First-principles data

Compound & Space group & System & Theory & Remark & Bulk modulus B0 [GPa] \\
\hline
COSe & R3m & on the lattice of COS & rev-vdW-DF2 & - & 13 \\
Sr2TaN3 & Cmc21 & - & DFT (r2SCAN) & - & 90 \\
Y4CoGe8 & Cm & - & DFT (r2SCAN) & - & 83 \\
Rh5Ge3 & Pbam & - & DFT (r2SCAN) & - & 183 \\
MgZr4Ag & P4/mmm & - & EAM (force field) & - & 95 \\
TiCoPd & C2/m & - & DFT (r2SCAN) & - & 169 \\
AgAlGeO4 & R3c & - & DFT (r2SCAN) & - & 53 \\
CdAlBiTe & R3m & - & DFT (r2SCAN) & - & 42 \\
C6H10BaNiO11 & Cc & - & r²SCAN+U+rVV10 & - & 25 \\
Nb2FeC & R-3m & - & DFT-PBEsol & - & 191 \\
TaNi7 & P-6m2 & - & hybrid DFT (HSE06) & doubtful: a missing or small moment may come from starting with too little spin, or none & 223 \\
CdSb-type zinc monoarsenide & - & - & DFT (r2SCAN) & - & 73 \\